First-principles data

Task: estimate the r²SCAN result for monoclinic silver titanium niobium oxide AgTiNbO5 in No. 14.
Answer: unit cell volume (Z = 4) 438.7 Å³ and volume per atom 13.71 Å³

Q: What does PET-OMat-S (machine-learned potential) give for SrAg5 in F-43m?
A: The unit cell volume (Z = 4) is 515.2 Å³ and the volume per atom is 21.47 Å³.

Task: estimate the optB88-vdW result for trigonal Pb2Bi2S3Po2 in No. 164.
Answer: unit cell volume (9 atoms) 274.7 Å³

Task: estimate the GFN1-xTB (tight binding) result for rhombohedral InGa3BP5 in No. 160.
Answer: unit cell volume (hexagonal axes) 629.2 Å³, number of atoms in the cell 30 and volume per atom 20.97 Å³

Q: What does vdW-DF2 give for SO2Cl2 in Fdd2?
A: The unit cell volume is 852.2 Å³, the number of formula units Z is 8 and the volume per atom is 21.30 Å³.

Q: What does PBE give for trigonal Cd3Be3SSe5 in No. 156?
A: The unit cell volume (12 atoms) is 271.1 Å³ and the volume per atom is 22.59 Å³.

Task: estimate the LDA result for Ti4Nb2CN in P-3m1.
Answer: unit cell volume (Z = 1) 107.4 Å³ and volume per atom 13.43 Å³

Task: estimate the HSE06 result for trigonal strontium tantalum oxide SrTa2O6 in No. 162.
Answer: unit cell volume 130.3 Å³ and number of formula units Z 1